{"formula": "Sn3Ge2Te6", "sg": "R-3m, No. 166", "xc": "r²SCAN+rVV10", "cell volume (hexagonal axes) [Å³]": 988.7, "number of atoms in the cell": 33}
{"formula": "silver metagermanate", "sg": "Pmmn, No. 59", "xc": "PET-OMAD-S (machine-learned potential)", "cell volume [Å³]": 161.5, "number of atoms in the cell": 12}
{"formula": "PuIr3B2", "sg": "P6/mmm", "xc": "r2SCAN", "cell volume (6 atoms) [Å³]": 80.82}
{"formula": "NaCaPaO4", "sg": "Imma, No. 74", "xc": "r2SCAN", "cell volume (Z = 4) [Å³]": 465.1, "volume per atom [Å³]": 16.61}
{"formula": "KO3Cl phase I", "xc": "vdW-DF-C09", "remark": "doubtful: it relaxed to a cell whose proportions differ from the given one's by over 8%", "cell volume [Å³]": 157.6, "number of atoms in the cell": 10}
{"formula": "BaAl2AgGe", "sg": "I4mm, No. 107", "xc": "r2SCAN", "cell volume (Z = 2) [Å³]": 228.1, "volume per atom [Å³]": 22.81}
{"formula": "LuRu5", "sg": "P6/mmm, No. 191", "xc": "MACE-MPA-0 (machine-learned potential)", "cell volume (Z = 1) [Å³]": 99.82}
{"formula": "lutetium dodecaboride", "sg": "Fm-3m, No. 225", "xc": "SCAN+rVV10", "cell volume [Å³]": 408.3, "number of atoms in the cell": 52, "volume per atom [Å³]": 7.851}
{"formula": "ScTiAl6", "sg": "Fm-3m, No. 225", "xc": "PBEsol", "cell volume (Z = 4) [Å³]": 515.8}
{"formula": "ScSbS3", "sg": "P2_1/m, No. 11", "xc": "r²SCAN+D3(BJ)", "cell volume [Å³]": 230.7, "number of formula units Z": 2}
{"formula": "Sc2MgO", "sg": "R-3m, No. 166", "xc": "r2SCAN", "cell volume (hexagonal axes) [Å³]": 206.9, "number of atoms in the cell": 12}
{"formula": "RbNa2PuF6", "sg": "R3, No. 146", "xc": "r2SCAN", "cell volume (hexagonal axes) [Å³]": 498.3, "number of formula units Z": 3, "volume per atom [Å³]": 16.61}
{"formula": "CaAs2O6", "sg": "P-31m", "xc": "r2SCAN", "cell volume [Å³]": 103.7, "number of formula units Z": 1, "volume per atom [Å³]": 11.52}
{"formula": "NbSTe", "sg": "R3m, No. 160", "xc": "rev-vdW-DF2", "cell volume (hexagonal axes, 9 atoms) [Å³]": 208.9}
{"formula": "CuBiS2", "sg": "I-42d, No. 122", "xc": "PET-OMAD-S (machine-learned potential)", "cell volume (Z = 4) [Å³]": 375.4}
{"formula": "ZrTiCoGe", "sg": "Pmc2_1, No. 26", "xc": "r2SCAN", "cell volume [Å³]": 130.2, "number of atoms in the cell": 8}